Computed values

P2 Se6 Sn2 (space group Pc) by r2SCAN+rVV10 → unit-cell volume (Z = 2) 523.8 Å³, volume per atom 26.19 Å³
Au3InBi (space group Pm) by r2SCAN+rVV10 → unit-cell volume (20 atoms) 426.0 Å³
In1 O4 V1 (space group Cmcm) by r2SCAN+D3(BJ)-ATM → unit-cell volume 322.3 Å³, number of formula units Z 4
Pb3 Se3 Sn1 Te1 (space group R3m) by PET-OMat-S (machine-learned potential) → unit-cell volume (hexagonal axes) 738.0 Å³, number of formula units Z 3
PuSn2I6 (space group C2/m) by r2SCAN+rVV10 → unit-cell volume (Z = 2) 744.3 Å³, volume per atom 41.35 Å³
Cu2 Hg1 Se2 Si1 Te2 (space group C2) by HSE06+D3 → unit-cell volume 386.1 Å³, number of atoms in the cell 16
As1 Ga1 In1 Sb1 (space group Pmm2) by CHGNet 0.3.0 (machine-learned potential) → unit-cell volume 237.8 Å³, number of formula units Z 2
Au2 Li2 Rb1 Sb2 (space group R-3m) by r2SCAN+rVV10 → unit-cell volume (hexagonal axes, 21 atoms) 516.8 Å³, volume per atom 24.61 Å³
B3 C2 N2 Na1 (space group P-6) by r2SCAN meta-GGA → unit-cell volume (Z = 4) 362.2 Å³
C1 Hf1 N3 Zr3 (space group P4/mmm) by DFT (PBEsol) → unit-cell volume (8 atoms) 95.31 Å³, volume per atom 11.91 Å³
CuNi9O10 (space group P-1) by r2SCAN meta-GGA → unit-cell volume (Z = 1) 181.0 Å³
As1 Ga1 In1 P1 (space group P-4m2) by PET-OMat-S (machine-learned potential) → unit-cell volume 200.5 Å³, number of formula units Z 2
Nb1 O5 Ta1 (space group Cmcm) by DFT (PBEsol) → unit-cell volume 526.1 Å³, number of formula units Z 4
PbClF (space group Pnma) by r2SCAN meta-GGA → unit-cell volume (Z = 4) 251.5 Å³, volume per atom 20.96 Å³
Cu3 In1 O6 (space group C2/m) by r2SCAN meta-GGA → unit-cell volume (Z = 2) 243.2 Å³
MgScPd4Sn2 (space group R-3m) by PET-OMat-S (machine-learned potential) → unit-cell volume (hexagonal axes, Z = 3) 421.6 Å³, volume per atom 17.57 Å³